Compound; Space group; System; Functional; Remark; E_form at the VBM (q = +2) [eV]; E_form at the VBM (q = +1) [eV]
Sc3In3ZrSe8 (scandium indium zirconium selenide); R-3m; Tm substitutional on In, in the growth that favours it most; r2SCAN+rVV10 with HSE06 band edges; further charges may be stable; 1.78; 1.90